Crystal	Space group	Theory	Crystal density [g/cm³]	Formation energy ΔEcp relative to the most competing phases [meV per atom]	Cohesive energy of the solid [eV per atom]	D(EF) [per eV per atom]
Cu2NbO3	P6/mmm	r²SCAN	5.57	231	5.37	0.29